Formula	Space group	Method	Remark	Result
monoclinic PtTa5	#12	GGA-PBEsol	-	cell volume 205.7 Å³; number of formula units Z 2
ferroelectric TaLiO3	-	PBE0	-	cell volume (hexagonal axes) 315.0 Å³; number of atoms in the cell 30
tetragonal Ti2MgSrN4	#99	MACE-MPA-0+D3(BJ) (machine-learned potential)	-	cell volume (Z = 1) 106.9 Å³
orthorhombic MoTa2Zr2C5	#44	PET-OMat-S (machine-learned potential)	-	cell volume (Z = 2) 233.6 Å³; volume per atom 11.68 Å³
TaV2Ir3Rh3Co3	P-1	BLYP	-	cell volume (12 atoms) 167.3 Å³
monoclinic Sn2HfSiO8	#12	GGA-PBE	-	cell volume (24 atoms) 272.8 Å³
Rh2O3	R-3c	r²SCAN	-	cell volume (hexagonal axes) 317.4 Å³; number of atoms in the cell 30; volume per atom 10.58 Å³
Mg2BiSb3O12	Cmm2	r²SCAN	-	cell volume (Z = 2) 416.8 Å³
monoclinic Be2Rb2O3	#15	r2SCAN+rVV10	-	cell volume (28 atoms) 484.1 Å³
monoclinic Ir2BiO7	#14	r2SCAN+rVV10	-	cell volume 465.2 Å³; number of atoms in the cell 40
Zr4Ta2Si3C2	C2	HSE03+SOC	-	cell volume (Z = 2) 371.3 Å³
Ni3In2Bi	P63/mmc	GGA-PBEsol	-	cell volume (12 atoms) 211.2 Å³
tetragonal NiY5Se4	#87	HSE	-	cell volume (20 atoms) 472.1 Å³
monoclinic In4PO4I	#12	GGA-PBEsol	-	cell volume (Z = 2) 377.4 Å³; volume per atom 18.87 Å³
monoclinic Au2AsP2	#12	r²SCAN	-	cell volume (20 atoms) 401.6 Å³
monoclinic FeCdF6	#5	r2SCAN+U	-	cell volume 212.3 Å³; number of atoms in the cell 16
cubic HgDy3C	#221	GGA-PBE	-	cell volume 117.4 Å³; number of atoms in the cell 5; volume per atom 23.49 Å³
L1₁-ordered CuPt	-	MEAM (force field)	-	cell volume (hexagonal axes, Z = 3) 82.91 Å³; volume per atom 13.82 Å³
hexagonal AgCaAs	#186	SCAN	doubtful: this method may have relaxed the cell to another structure than the given one	cell volume 133.0 Å³; number of formula units Z 2
orthorhombic NiCo3	#59	GGA-PBEsol	-	cell volume 82.99 Å³; number of formula units Z 2
monoclinic NiVSi	#12	r2SCAN+rVV10	-	cell volume 144.5 Å³; number of atoms in the cell 12
AlB2N2P	P3m1	rev-vdW-DF2	-	cell volume (Z = 1) 55.34 Å³
rhombohedral ZrPbO3	#160	r²SCAN	-	cell volume (hexagonal axes, Z = 3) 221.1 Å³; volume per atom 14.74 Å³
hexagonal Tl3AsO4	#173	MACE-MPA-0 (machine-learned potential)	-	cell volume (16 atoms) 391.5 Å³